Ca2PbHfO6 (P21/c); r2SCAN shifted to the HSE06 gap; refractive index approximately perpendicular to (001) at a wavelength of 589 nm: 2.09; RI at 589 nm (vibration direction 6° from a): 2.10; refractive index along the b axis at 589 nm: 2.11
Pu₂Br₃Cl (No. 12); DFT-HSE06; calculated min. direct gap: 1.15 eV
intermetallic La₃Zn₄Sn₄ (No. 71); DFT-r2SCAN; mean atomic volume: 25 Å^3/atom
Ga₂SiTe (No. 122); r2SCAN+rVV10; bulk modulus K: 59 GPa
calcium scandium oxide (No. 63), hydrogen in an interstitial position (Hᵢ); DD-RSH-CAM; trap level Et − Ev (−1/+1): 5.23 eV; trap depth Ec − Et (−1/+1): 0.68 eV
chromium gold gallium carbide Cr₄AuGaC₂ (No. 187); DFT-r2SCAN; Vzz(Ga): -15.6 ×10²¹ V/m²; EFG asymmetry (Ga): 0.00; modulus of the gallium nuclear quadrupole coupling e²Qq/h: 64.5 MHz; highest zero-field quadrupole resonance frequency of the Ga nuclei: 32.3 MHz
calcium bismuth arsenide Ca₃BiAs (No. 59); r2SCAN+rVV10 and r2SCAN; frequency of the strongest IR mode: 178 1/cm; band strength A of the most intense IR absorption: 454 km/mol; combined IR intensity of all vibrational modes: 1604 km/mol; wavenumber of the highest-lying longitudinal polar phonon: 256 1/cm
calcium manganese oxide CaMnO₂ (No. 59); r2SCAN+U; elastic modulus c11: 252 GPa; elastic modulus c12: 81.4 GPa; elastic modulus c13: 84.3 GPa; elastic modulus c22: 227 GPa; elastic modulus c23: 80.5 GPa; elastic modulus c33: 249 GPa